Simulation summary

DFT-PBE run on hcp ruthenium [P6_3/mmc, no. 194] finished: unit cell volume (2 atoms) = 27.63 Å³, volume per atom = 13.81 Å³
DFT (LDA) run on PbSiC2 [P3m1] finished: unit cell volume (Z = 1) = 53.29 Å³, volume per atom = 13.32 Å³
MS1 run on SSbSc2 [C2/m, no. 12] finished: unit cell volume (8 atoms) = 171.4 Å³, volume per atom = 21.43 Å³
PW91 run on Ir4GeSi [P-6m2] finished: unit cell volume (6 atoms) = 86.63 Å³